First-principles data

compound	space group	functional	result
KBe2BO3F2	R32, no. 155	mBEEF	volume of the unit cell (hexagonal axes, 27 atoms) 322.0 Å³
Ti4Si2O11	P-1, no. 2	r²SCAN	unit cell volume (17 atoms) 181.7 Å³
K3Au	Cmcm, no. 63	r2SCAN+rVV10	cell volume 735.5 Å³; number of formula units Z 4
Pb3LaTa3O12	R3m	GGA-PBEsol	unit-cell volume (hexagonal axes) 749.2 Å³; number of atoms in the cell 57
hexagonal diamond Si	P63/mmc	rSCAN	cell volume V (4 atoms) 80.52 Å³; volume per atom 20.13 Å³
Ni3MnS4	P-43m	r²SCAN	cell volume V (Z = 1) 135.3 Å³
GaIn2BP4	Amm2, no. 38	MS0	volume of the conventional unit cell (Z = 2) 327.6 Å³
Ba3Bi2TeO9	P-3c1, no. 165	optB88-vdW	cell volume V 501.6 Å³; number of formula units Z 2